PdF₄(110)/t-ZrO₂(101) stack by r2SCAN+rVV10 with HSE06 band edges -> barrier height for holes going from PdF₄ to ZrO₂ -0.51 eV, barrier height for electrons going from ZrO₂ to PdF₄ -3.24 eV
CuInSe₂(110)/ZnGeAs₂(110) stack by hybrid DFT (HSE06) (remark: not checked against measurements) -> barrier height for holes going from CuInSe₂ to ZnGeAs₂ -0.32 eV, barrier height for electrons going from ZnGeAs₂ to CuInSe₂ -0.63 eV
Fd-3m MgSc2S4(100) on I-43d Sc4C3(100) by r2SCAN+rVV10 with HSE06 band edges -> barrier height for holes going from MgSc₂S₄ to Sc₄C₃ -2.43 eV, barrier height for electrons going from Sc₄C₃ to MgSc₂S₄ -0.80 eV
AlGaN₂(100) [wurtzite (11-20)]/BeTe(110) stack by r2SCAN+rVV10 with HSE06 band edges -> barrier height for holes going from AlGaN₂ to BeTe -1.82 eV, barrier height for electrons going from BeTe to AlGaN₂ 0.19 eV